Simulation summary

r2SCAN+rVV10 gives In4Sn3O12(001) covered by BaMg2Bi2(0001) a work of separation of 2.26 J/m², a shortest distance across of 1.93 Å and an interface dipole of -2.07 eV.
r2SCAN+rVV10 gives Cmcm HfTe5(010) on R-3c AlF3(0001) (remark: this method failed a lab check: work of separation) a work of separation of 0.13 J/m².
r2SCAN+rVV10 gives lanthanum copper oxyselenide (102) covered by silver zinc tin sulfide (001) a work of separation of 0.755 J/m², a shortest distance across of 2.53 Å and an interface dipole of 0.634 eV.
r2SCAN+rVV10 predicts that tetragonal germanium dioxide (100) covered by NdPt2(100) (remark: this method failed a lab check: work of separation) has a work of separation of 2.60 J/m².
r2SCAN+rVV10 predicts that Fm-3m Al(111) on P-31m Ta2N(11-2-1) has a work of separation of 3.12 J/m², a shortest distance across of 2.66 Å and a contact potential of -0.209 eV.
r2SCAN+rVV10 gives arsenic trisulfide (010) covered by tantalum carbide (100) (remark: this method failed a lab check: work of separation) a work of separation of 0.81 J/m².
r2SCAN+rVV10 predicts that SrCaSn(101) covered by strontium molybdate (101) has a work of separation of 1.21 J/m², a shortest distance across of 2.43 Å and an interface dipole of -1.53 eV.
r2SCAN+rVV10 gives monoclinic gallium oxide (100) covered by lanthanum oxychloride (001) a work of separation of 0.341 J/m², a shortest distance across of 2.71 Å and an interface dipole of -0.383 eV.
r2SCAN+rVV10 gives P63/mmc V2AlC(0001) on Pm-3m HoMg(110) a work of separation of 3.15 J/m², a shortest distance across of 2.74 Å and a contact potential of 1.04 eV.
r2SCAN+rVV10 gives rhombohedral germanium telluride (11-20) covered by Ba2OTe(001) a work of separation of 0.40 J/m², a shortest distance across of 3.00 Å and an interface dipole of -1.04 eV.
r2SCAN+rVV10 predicts that Al3Sc(111) on SnO2(110) (rutile structure) (remark: this method failed its lab check) has a work of separation of 1.96 J/m², a work of adhesion (at most twice the metal's surface energy) of 1.96 J/m² and a contact angle of 72 degrees.
r2SCAN+rVV10 predicts that Ir(001) on La2SiO5(100) (X1 oxyorthosilicate structure) (remark: this method failed a lab check: a work of adhesion's change between two substrates) has a work of separation of 1.50 J/m², a work of adhesion (at most twice the metal's surface energy) of 1.50 J/m² and a contact angle of 125 degrees.
r2SCAN+rVV10 predicts that the tungsten(110)/diplatinum silicide (100) (ThH2 type) interface has a work of separation of 4.31 J/m², a work of adhesion (at most twice the metal's surface energy) of 4.31 J/m², a contact angle of 84 degrees and a spacing of 2.14 Å.
r2SCAN+rVV10 predicts that zirconium diboride (10-11) covered by indium(001), coincidence cell 2 has a work of separation of 1.85 J/m², a shortest distance across of 2.31 Å and a contact potential of -0.0974 eV.
r2SCAN+rVV10 gives InGaAs2(001) [zincblende (100)] covered by silver(100), coincidence cell 3 (remark: this method failed a lab check: work of separation) a work of separation of 1.21 J/m².
r2SCAN+rVV10 predicts that Hf5Te4(110) covered by iron(110) has a work of separation of 2.26 J/m², a shortest distance across of 2.52 Å and a contact potential of 1.57 eV.
r2SCAN+rVV10 predicts that magnesium silicon nitride (010) covered by barium tungstate (101) has a work of separation of 0.831 J/m², a shortest distance across of 1.78 Å and an interface dipole of -2.60 eV.
r2SCAN+rVV10 predicts that silicon carbide (110) [F-43m] covered by V2GaC(0001) (remark: this method failed a lab check: work of separation) has a work of separation of 4.67 J/m².
r2SCAN+rVV10 predicts that P63mc BeO(11-20) on R-3m CdCN2(11-20) has a work of separation of 0.67 J/m², a shortest distance across of 1.82 Å and an interface dipole of 0.47 eV.
r2SCAN+rVV10 predicts that the gold(001)/lanthanum scandate (100) (orthorhombic perovskite type) interface (remark: this method failed a lab check: a work of adhesion's change between two substrates) has a work of separation of 0.960 J/m², a work of adhesion (at most twice the metal's surface energy) of 0.962 J/m² and a contact angle of 108 degrees.
r2SCAN+rVV10 predicts that P63mc ZnO(10-10) on Fm-3m HfO2(111) has a work of separation of 1.39 J/m², a shortest distance across of 1.93 Å and an interface dipole of -0.302 eV.
r2SCAN+rVV10 predicts that InGaP2(112) [zincblende (110)] covered by copper(I) bromide (110), coincidence cell 2 has a work of separation of 1.08 J/m², a shortest distance across of 2.17 Å and an interface dipole of 0.05 eV.
r2SCAN+rVV10 gives cadmium cyanamide (01-12) covered by ScPdSb(110) a work of separation of 1.24 J/m², a shortest distance across of 2.12 Å and an interface dipole of 0.34 eV.
r2SCAN+rVV10 gives boron(11-20) covered by aluminum arsenide (110) a work of separation of 1.55 J/m², a shortest distance across of 2.02 Å and an interface dipole of 0.512 eV.